First-principles data

r²SCAN gives AlIn2Sb3 in C222_1, No. 20 a volume of the conventional unit cell of 794.7 Å³ and a number of atoms in the cell of 24.
vdW-DF3-opt2 predicts that Mo2SiO8 in C2, No. 5 has a cell volume V of 293.3 Å³ and a number of atoms in the cell of 22.